Computed values

Compound, Space group, Method, Result
Ni-Ru-Ir compound NiRuIr6, P4/mmm, r2SCAN meta-GGA, unsigned quadrupole coupling constant (QCC) of Ru 9.18 MHz; highest NQR transition frequency for Ru 2.75 MHz
cesium potassium zinc fluoride Cs2KZn2F7, I4/mmm, r2SCAN meta-GGA, unsigned quadrupole coupling constant (QCC) of K 0.036 MHz; highest NQR transition frequency for K 0.018 MHz; EFG V_zz (Zn) -3.07 ×10²¹ V/m²; η_Q(Zn) 0.00; unsigned quadrupole coupling constant (QCC) of Zn 9.06 MHz; highest NQR transition frequency for Zn 2.72 MHz
Ba-Ca-Zn-Ga compound BaCaZn2Ga2, P-3m1, r2SCAN meta-GGA, unsigned quadrupole coupling constant (QCC) of Ca 1.25 MHz; highest NQR transition frequency for Ca 0.267 MHz; EFG V_zz (Zn) 5.81 ×10²¹ V/m²; η_Q(Zn) 0.00; unsigned quadrupole coupling constant (QCC) of Zn 17.1 MHz; highest NQR transition frequency for Zn 5.14 MHz
Ti2GeN, R-3m, r2SCAN meta-GGA, unsigned quadrupole coupling constant (QCC) of Ge 99.4 MHz; highest NQR transition frequency for Ge 16.6 MHz; EFG V_zz (N) 0.38 ×10²¹ V/m²; η_Q(N) 0.00; unsigned quadrupole coupling constant (QCC) of N 0.189 MHz; highest NQR transition frequency for N 0.142 MHz
strontium gold bismuth antimonide SrAu2BiSb, P21/m, r2SCAN+rVV10, unsigned quadrupole coupling constant (QCC) of Bi 415 MHz; highest NQR transition frequency for Bi 68.8 MHz; EFG V_zz (Sb) -6.70 ×10²¹ V/m²; η_Q(Sb) 0.58; unsigned quadrupole coupling constant (QCC) of Sb 88.0 MHz; highest NQR transition frequency for Sb 24.9 MHz
ZnIn2Ga2, P4/mbm, r2SCAN meta-GGA, unsigned quadrupole coupling constant (QCC) of In 81.6 MHz; highest NQR transition frequency for In 13.6 MHz; EFG V_zz (Ga) 5.10 ×10²¹ V/m²; η_Q(Ga) 0.10; unsigned quadrupole coupling constant (QCC) of Ga 21.1 MHz; highest NQR transition frequency for Ga 10.6 MHz
lanthanum magnesium oxide La2MgO4, I4/mmm, r2SCAN meta-GGA, unsigned quadrupole coupling constant (QCC) of Mg 17.0 MHz; highest NQR transition frequency for Mg 5.11 MHz
titanium indium nitride Ti3InN, C2/m, r2SCAN meta-GGA, unsigned quadrupole coupling constant (QCC) of N 0.155 MHz; highest NQR transition frequency for N 0.141 MHz